Simulation summary

r²SCAN shifted to the HSE06 gap predicts that SrPaF6 (Fm-3m) has a long-wavelength index of refraction of 1.36, a high-frequency dielectric constant of 1.86, a n at 589 nm of 1.37, an Abbe number Vd of 65, an optical absorption edge at 1 μm⁻¹ (direct transitions only) of 5.27 eV and a calculated energy difference ΔE (absorption onset minus band gap) of 1.97 eV.